First-principles data

r²SCAN+rVV10 gives a La3TiBi5(0001) slab (space group P6_3/mcm) (terminated by Bi (out of TiBi2), with La3Bi3 beneath) a WF of 4.0 eV. r²SCAN gives a TiNb2C3(131) slab (space group C2/c) a WF of 3.6 eV. r²SCAN predicts that the (112) surface of Ni3Si (space group I4/mmm) (no spin) has a WF of 5.0 eV. r²SCAN gives a Pd6Zn7(001) slab (space group Immm) a WF of 3.3 eV.